Simulation summary

With r²SCAN+rVV10, we obtain for CsNaTiTe3 (cesium sodium titanium telluride) (space group C2/c) a Cs 5p PDOS per atom integrated over occupied states of 6.0, a mean energy of the filled cesium 5p states measured from the valence band edge of -8.61 eV, a Ti 3d PDOS per atom integrated over occupied states of 2.7, a mean energy of the filled titanium 3d states measured from the valence band edge of -2.13 eV, a Te 5s PDOS per atom integrated over occupied states of 1.8 and a mean energy of the filled tellurium 5s states measured from the valence band edge of -10.58 eV.
With DFT (r2SCAN), we obtain for Ba4CaH10 (barium calcium hydride) (space group R-3m) a Ba 5p PDOS per atom integrated over occupied states of 6.0, a mean energy of the filled barium 5p states measured from the valence band edge of -12.71 eV, a H 1s PDOS per atom integrated over occupied states of 1.6 and a mean energy of the filled hydrogen 1s states measured from the valence band edge of -2.07 eV.
Calculations on U2PuN3 (uranium plutonium nitride) (space group Immm) with DFT (r2SCAN) yield a Pu 5f PDOS per atom integrated over occupied states of 5.1, an occupied Pu 5f band centre relative to EF of -1.05 eV, a N 2p PDOS per atom integrated over occupied states of 3.7 and an occupied N 2p band centre relative to EF of -3.65 eV.
With DFT (r2SCAN), we obtain for Zr2InN (zirconium indium nitride) (space group Cmcm) a N 2p PDOS per atom integrated over occupied states of 4.0 and an occupied N 2p band centre relative to EF of -5.26 eV.
Calculations on RbCu4Cl7 (rubidium copper chloride) (space group Pmn21) with r²SCAN+U+rVV10 yield a Rb 4p PDOS per atom integrated over occupied states of 6.0, an occupied Rb 4p band centre relative to EF of -9.90 eV, a Cu 3d PDOS per atom integrated over occupied states of 9.6, an occupied Cu 3d band centre relative to EF of -2.70 eV, a Cl 3p PDOS per atom integrated over occupied states of 5.6 and an occupied Cl 3p band centre relative to EF of -3.17 eV.
Calculations on CaCu3Mn3RuO12 (space group R-3) with r²SCAN+U yield an O 2p PDOS per atom integrated over occupied states of 5.0 and an occupied O 2p band centre relative to EF of -4.32 eV.
Calculations on Cr2PdPt5 (space group Pbam) with DFT (r2SCAN) yield a Cr 3d PDOS per atom integrated over occupied states of 4.8, an occupied Cr 3d band centre relative to EF of -2.18 eV, a Pd 4d PDOS per atom integrated over occupied states of 9.3, an occupied Pd 4d band centre relative to EF of -3.17 eV, a Pt 5d PDOS per atom integrated over occupied states of 9.0 and an occupied Pt 5d band centre relative to EF of -3.57 eV.
Calculations on Ba2Pt4Zn3Sn (space group P-4m2) with DFT (r2SCAN) yield a Sn 5s PDOS per atom integrated over occupied states of 1.6, an occupied Sn 5s band centre relative to EF of -7.54 eV, a Sn 5p PDOS per atom integrated over occupied states of 3.0 and an occupied Sn 5p band centre relative to EF of -3.45 eV.